Computed values

| compound | space group | method | reflectance (450 nm) [%] | reflectance (550 nm) [%] | reflectance (633 nm) [%] | reflectance (650 nm) [%] |
|---|---|---|---|---|---|---|
| cubic Mg3Ni20B6 | No. 225 | r2SCAN meta-GGA | 45 | 57 | 63 | 64 |
| YZr3 | Pmmn | r2SCAN meta-GGA | 60 | 60 | 60 | 60 |